compound  space group  case  theory  remark  result
amorphous SiO2  -  Si on O's site  hybrid DFT (HSE06)  this method missed its lab check; a learned potential made the glass; HSE06 spreads holes too much in silica; often inside a band  σ[ε_vert(0→-1) − E_VBM] over sites 0.45 eV; σ[ε_vert(-1→-2) − E_VBM] over sites 0.15 eV
orthorhombic MgScInTe3  Cmcm  -  r2SCAN+rVV10 shifted to the HSE06 gap  -  theoretical absorption edge offset above Eg 0.57 eV; photon energy at which the direct absorption coefficient reaches 10 μm⁻¹ 2.23 eV; optical absorption coefficient for vertical transitions at a wavelength of 589 nm 3.2 per μm; ideal solar cell efficiency η (thickness L = 0.5 μm, direct absorption) 17.1 %
monoclinic AgSnTeO6  C2/c  -  DFT (r2SCAN)  -  avg. spin mag. moment per Ag (own + induced) 1 Bohr magnetons
BaZn2SiGe  Imm2  -  PET-MAD-S 1.6 (machine-learned potential)  -  atomic volume 21.1 Å^3/atom
hexagonal IrZn2Ge  P6_3/mmc  -  DFT (r2SCAN)  -  compression modulus 153 GPa
Sb2AsSe2  C2/m  sheet, 2 layers  r2SCAN+D3(BJ)  -  cleavage energy 0.54 J m-2
cubic LuRhF6  Fm-3m  -  DFT (r2SCAN)  -  electron band mass 1.60 m_e
Ti2TaPt5  Ibam  -  DFT (r2SCAN)  -  Ti 3d projected DOS at the Fermi level (states/eV per Ti atom) 0.73; Ta 5d projected DOS at the Fermi level (states/eV per Ta atom) 0.58; Pt 5d projected DOS at the Fermi level (states/eV per Pt atom) 0.19
Pb2AlTaO6  Fm-3m  -  HSE06+BSE  -  reflectivity at 589 nm 21.11 %; n(589 nm) 2.700
monoclinic Si2SeS2  Cc  -  hybrid DFT (HSE06)  -  theoretical energy gap 2.78 eV
Sn2Se3S  Pm  at 600 K  r2SCAN+rVV10  -  lattice contribution to the thermal conductivity parallel to a 0.71 W/(m K); κ_lat (b axis) 4.5 W/(m K); κL,c 4.5 W/(m K)
trigonal Pb3Zn3(TeO6)(PO4)2  P321  electron carriers  r2SCAN + spin-orbit coupling  -  Seebeck coefficient at 900 K and a carrier concentration of 1e+18 cm⁻³ -564 μV/K; Seebeck coefficient at 900 K and a carrier concentration of 1e+19 cm⁻³ -367 μV/K; Seebeck coefficient at 900 K and a carrier concentration of 1e+20 cm⁻³ -181 μV/K; Seebeck coefficient at 900 K and a carrier concentration of 1e+21 cm⁻³ -44 μV/K
monoclinic CsRbTl2F4  P2/m  -  DFT (r2SCAN)  -  ΔE_hull 42 meV per atom; cohesive energy (E_coh) 3.47 eV atom⁻¹; D_calc 6.31 g/cc; ΔEf with SOC -2.286 eV atom⁻¹
tetragonal AuSn5P4  I4/mmm  -  DFT (r2SCAN)  -  wavelength of the reflectance dip 560 nm; reflectivity at the bottom of the spectral dip 68 %
tetragonal CaIrPtGa2  P4/nmm  -  DFT (r2SCAN)  -  average net Bader charge per Ca atom 1.45 e; average net Bader charge per Ir atom -1.54 e; average net Bader charge per Pt atom -0.89 e; average net Bader charge per Ga atom 0.49 e
β-Li3Sb  -  -  DFT (r2SCAN)  -  frequency of the most intense IR-active phonon 164 cm-1; IIR of the strongest band 1461 km/mol; IR intensity summed over all modes 1528 km/mol; highest polar LO phonon frequency 342 cm-1
Ti4ZrSe10  P-3m1  -  r2SCAN+D3(BJ)  -  atomic volume 22.5 Å^3/atom
orthorhombic BaMgS2  Pmmn  -  r2SCAN+rVV10  without LO-TO splitting  highest-frequency Γ mode without LO–TO splitting 357 cm-1
(10-10)-oriented hexagonal PdTe surface  -  -  DFT (r2SCAN)  -  vacuum work function 4.94 eV
GdCuO3  R-3c  -  r2SCAN+U  -  theoretical direct gap Eg^dir 1.13 eV
rhombohedral NpO2F2  R-3m  -  r2SCAN+rVV10  -  shear modulus G 20 GPa; elastic modulus 51 GPa
orthorhombic Cs3AgSi4  Pmmn  -  DFT (r2SCAN)  -  average Bader volume of Cs 41.6 Å3; average Bader volume of Ag 26.8 Å3; average Bader volume of Si 33.2 Å3
triclinic NiV(BO3)2  P-1  -  r2SCAN+U  -  avg. spin mag. moment per Ni (own + induced) 2 Bohr magnetons; avg. spin mag. moment per V (own + induced) 1 Bohr magnetons
tetragonal Cs2EuMgSb2  P-4m2  -  r2SCAN+rVV10  -  ΔE_hull 10 meV per atom; cohesive energy (E_coh) 2.75 eV atom⁻¹; D_calc 4.70 g/cc; ΔEf with SOC -0.854 eV atom⁻¹